According to DFT-HSE06, monoclinic WNiCa2O6 in P2_1/c, no. 14 (remark: other calculations of this phase find no net moment) has a magnetic moment of 2.0 μB per formula unit.

At the revTPSS level, D03 WTa3 shows a magnetic moment of 0.00 μB per formula unit.

According to DFT-r2SCAN, trigonal BaNa4O3 in P-31m, no. 162 has a magnetic moment of 0.00 μB per formula unit.

At the DFT-r2SCAN level, LiSrH2Br in P4mm shows a magnetic moment of 0.00 μB per formula unit.

According to r2SCAN+U, triclinic Ni3Fe2(HPO3)4(SeO3)2·2H2O in P-1, no. 2 has a magnetic moment of 0.00 μB per formula unit.

According to PBE+D3, orthorhombic RhCeAs in Pnma, no. 62 has a magnetic moment of 0.00 μB per formula unit.

According to vdW-DF-C09, tetragonal LiFeAs (lithium iron arsenide) in P4/nmm, no. 129 has a magnetic moment of 0.30 μB per formula unit.

At the DFT-r2SCAN level, Ti5(CN2)N5 in P4/mmm shows a magnetic moment of 0.00 μB per formula unit.

At the r2SCAN+rVV10 level, monoclinic Al3ScN4 in Cm, no. 8 shows a magnetic moment of 0.00 μB per formula unit.

According to r2SCAN+rVV10, hexagonal Mo2SrN3 in P-6m2, no. 187 has a magnetic moment of 0.00 μB per formula unit.

According to r2SCAN+rVV10, monoclinic As2O2Cl6 in C2/m, no. 12 has a magnetic moment of 0.00 μB per formula unit.

According to DFT-r2SCAN, monoclinic Co2O3 (dicobalt trioxide) in C2/m, no. 12 has a magnetic moment of 0.00 μB per formula unit.

According to DFT-r2SCAN, tetragonal SnPdSrGe2 in I4mm, no. 107 has a magnetic moment of 0.00 μB per formula unit.

According to HSE06+D3(BJ), EuRuAs in P4/nmm (remark: another spin order may be lower) has a magnetic moment of 7.63 μB per formula unit.

At the DFT-r2SCAN level, tetragonal Rh2Ru2Lu5La in P4mm, no. 99 (remark: the magnetic order is undecided) shows a magnetic moment of 0.43 μB per formula unit.

At the DFT-PBE level, hexagonal VMoS4 in P-6m2, no. 187 shows a magnetic moment of 0.78 μB per formula unit.

At the DFT-r2SCAN level, rhombohedral Fe12As5 in R32, no. 155 shows a magnetic moment of 28.74 μB per formula unit.

At the DFT-r2SCAN level, tetragonal MoKF3 in I4/mcm, no. 140 shows a magnetic moment of 0.00 μB per formula unit.

According to r2SCAN+rVV10, cubic ScLiCs2Br6 in Fm-3m, no. 225 has a magnetic moment of 0.00 μB per formula unit.

At the revPBE level, orthorhombic Au2V in Cmcm, no. 63 (remark: in its own antiferromagnetic order) shows a magnetic moment of 0.00 μB per formula unit.

According to r2SCAN+rVV10, monoclinic Pt2MoSe4Te2 in C2/m, no. 12 (remark: another spin order may be lower) has a magnetic moment of 2.46 μB per formula unit.

According to DFT-r2SCAN, tetragonal Hf3P in I-4, no. 82 has a magnetic moment of 0.00 μB per formula unit.

According to HSE06+D3, trigonal InGeS3 in P-31m, no. 162 has a magnetic moment of 0.00 μB per formula unit.

According to DFT-PBEsol, orthorhombic Mn2MgB2 in Cmmm, no. 65 has a magnetic moment of 0.00 μB per formula unit.